Ba2InGa (Amm2) was studied in DFT (r2SCAN), where its average interband ε₂ between 800 and 2500 nm equals 24.

Within DFT (r2SCAN), tetragonal Y₂TaMnSi₂ (P-4m2, no. 115) is found to have an average interband ε₂ between 800 and 2500 nm of 28.